PET-MAD-S 1.6 (machine-learned potential) run on rhombohedral ordered TiGa0.5Al1.5 (R-3m) finished: elastic stiffness c44 = 88.46 GPa, Poisson's ratio (Voigt–Reuss–Hill average) = 0.170, longitudinal acoustic velocity (polycrystalline average) = 7.218 km s⁻¹, polycrystalline shear wave velocity = 4.554 km s⁻¹, Debye characteristic temperature from elastic data = 597.9 K
r2SCAN meta-GGA run on monoclinic Cs6Rb2HfSnO8 (P2_1) finished: density = 5.06 g/cm^3, energy above the convex hull of competing phases = -4 meV/atom, E_coh = 4.04 eV atom⁻¹
r²SCAN+SOC run on rhombohedral CuSiAsS (R3m) (remark: The undoped crystal's own electrons and holes change the coefficient by 10 μV/K or more up to 10¹⁹ per cm³ at 600 K and up to 10²⁰ at 900 K, and the second set's often at heavier doping and lower temperature too. Those values, of which some even have their sign reversed, hang on the gap, and on giving electrons and holes the same relaxation time. r2SCAN usually makes a gap too narrow. HSE06 gives these bands a gap of 0.99 eV) finished: intrinsic Saa(300 K) = -294 μV K⁻¹, intrinsic Saa(600 K) = -197 μV K⁻¹, intrinsic Saa(900 K) = -178 μV K⁻¹, c-axis Seebeck coefficient αc (undoped, T = 300 K) = -382 μV K⁻¹, c-axis Seebeck coefficient αc (undoped, T = 600 K) = -192 μV K⁻¹, c-axis Seebeck coefficient αc (undoped, T = 900 K) = -122 μV K⁻¹
r²SCAN shifted to the HSE06 gap run on tetragonal MnGa2S4 (manganese thiogallate) (I-42m) finished: refractive index for 589 nm light polarised normal to the c axis = 2.39, n (E ∥ c, λ = 589 nm) = 2.45
r²SCAN+U run on orthorhombic Tl2CuCl3F (Immm) finished: electric field gradient Vzz at Tl = -2.79 ×10²¹ V/m², Tl quadrupolar asymmetry parameter ηQ = 0.25, electric field gradient Vzz at Cu = -20.3 ×10²¹ V/m², Cu quadrupolar asymmetry parameter ηQ = 0.50, Cu quadrupolar coupling constant CQ (absolute value) = 108 MHz, highest zero-field quadrupole resonance frequency of the Cu nuclei = 56.1 MHz
r²SCAN+SOC run on tetragonal TaCo4Al3 (I4/mmm) finished: spin magnetization μ₀M = 0.27 T
r²SCAN+rVV10 run on monoclinic Cs2CrSe2S (C2/c) finished: mean-field ordering temperature = 179 K, Weiss temperature = 179 K, bandwidth of the spin-wave dispersion = 86 meV
r²SCAN with HSE06 band edges run on orthorhombic Ca2PdO4 (Pbam), vacancy on the palladium sublattice (remark: further charges may be stable) finished: (0/-) thermodynamic transition level above the valence band edge = 0.51 eV, (0/-) thermodynamic transition level below the conduction band edge = 1.93 eV, (-/2-) thermodynamic transition level above the valence band edge = 1.65 eV, (-/2-) thermodynamic transition level below the conduction band edge = 0.79 eV, (2-/3-) thermodynamic transition level above the valence band edge = 1.97 eV, (2-/3-) thermodynamic transition level below the conduction band edge = 0.47 eV
r²SCAN+rVV10 shifted to the HSE06 gap run on monoclinic Ca3In2Cl8 (C2/m) finished: n (E ∥ c, λ = 589 nm) = 1.82, refractive index for 589 nm light polarised parallel to the b-axis = 1.82, n(589 nm) for E ⊥ bc = 1.83
DD-RSH-CAM run on Zn2TaN3 (Cmc21), Li on Zn's site (remark: further charges may be stable) finished: (0/-) thermodynamic transition level above the valence band edge = 0.58 eV, (0/-) thermodynamic transition level below the conduction band edge = 3.46 eV
r2SCAN meta-GGA run on MgSn2 (R-3m), 119Sn Mössbauer spectrum finished: Sn IS vs. CaSnO3 or SnO2 = 2.32 mm/s, quadrupole splitting ΔEQ of Sn = 0.20 mm/s, electric field gradient Vzz at Sn = -2.42 ×10²¹ V/m², Sn quadrupolar asymmetry parameter ηQ = 0.00
r2SCAN meta-GGA run on trigonal ordered Ta0.25Nb0.75V2 (P3m1) finished: spectral reflectance R(λ) at 450 nm = 61 %, spectral reflectance R(λ) at 550 nm = 65 %, spectral reflectance R(λ) at 633 nm = 63 %, spectral reflectance R(λ) at 650 nm = 63 %
r2SCAN meta-GGA run on tetragonal ordered Hf0.5Zr0.5Zn (P4/mmm) finished: Zr quadrupolar coupling constant CQ (absolute value) = 0.842 MHz, highest zero-field quadrupole resonance frequency of the Zr nuclei = 0.253 MHz, electric field gradient Vzz at Zn = -0.10 ×10²¹ V/m², Zn quadrupolar asymmetry parameter ηQ = 0.64, Zn quadrupolar coupling constant CQ (absolute value) = 0.296 MHz, highest zero-field quadrupole resonance frequency of the Zn nuclei = 0.083 MHz
r²SCAN with HSE06 band edges run on tetragonal CaCrO4 (calcium chromate) (I4_1/amd), substitutional arsenic on the chromium site (remark: further charges may be stable) finished: N_unpaired (q = 0) = 1, N_unpaired (q = -1) = 0.00
r2SCAN meta-GGA run on trigonal K3Ba4Mn12Ga4As16 (01-12) (P-3m1) finished: surface energy γ = 0.64 J/m^2
r²SCAN+U+rVV10 run on triclinic Mn13(As6O12)2(OH)14 (P-1) finished: E_exf = 11.2 meV/Å^2
r²SCAN+rVV10 run on rhombohedral RbAcS2 (R-3m) finished: electric field gradient Vzz at S = 0.22 ×10²¹ V/m², S quadrupolar asymmetry parameter ηQ = 0.00, S quadrupolar coupling constant CQ (absolute value) = 0.370 MHz, highest zero-field quadrupole resonance frequency of the S nuclei = 0.185 MHz
r²SCAN+U+rVV10 run on KSrMn2Br8 (P-3) finished: saturation magnetisation μ_0M_s = 0.26 T, spin polarization at EF = 100 %
r2SCAN meta-GGA run on orthorhombic CaPdGe (Pnma) finished: unscreened free-carrier plasma energy ħω_p = 3.99 eV, unscreened plasma energy (minimum over polarisation directions) = 3.35 eV, position of the lowest plasmon resonance = 2.26 eV, optical transparency window width ΔE above the plasmon = 0.00 eV, LSPR quality factor −ε′/ε″ (λ = 633 nm) = 0.52, solar absorptance at zero transmittance = 41 %
r²SCAN+rVV10 run on orthorhombic Sr3GeSe4 (Pmn2_1) finished: second-order elastic constant C11 = 102 GPa, second-order elastic constant C12 = 11.5 GPa, second-order elastic constant C13 = 11.6 GPa, second-order elastic constant C22 = 99.8 GPa, second-order elastic constant C23 = 13.4 GPa, second-order elastic constant C33 = 99.9 GPa
r2SCAN meta-GGA run on Sc6P2S3 (C2/m) finished: ρλ figure of merit along the worst transport axis = 25.4 ×10⁻¹⁶ Ω m²
r²SCAN with HSE06 band edges run on monoclinic SrSeO3 (strontium selenite) (P2_1/m), vacancy on the oxygen sublattice, at (0.83, 0.25, 0.89) on a 2e lattice site (remark: further charges may be stable) finished: N_unpaired (q = +2) = 0.00, N_unpaired (q = +1) = 1, N_unpaired (q = 0) = 0.00
r²SCAN+U run on tetragonal NiAs2O4 (P4_2/mbc) finished: density = 4.70 g/cm^3, energy above the convex hull of competing phases = -39 meV/atom
r2SCAN meta-GGA run on orthorhombic Lu2ReC2 (Pnma) finished: electric field gradient Vzz at Re = -47.3 ×10²¹ V/m², Re quadrupolar asymmetry parameter ηQ = 0.54, Re quadrupolar coupling constant CQ (absolute value) = 2217 MHz, highest zero-field quadrupole resonance frequency of the Re nuclei = 632 MHz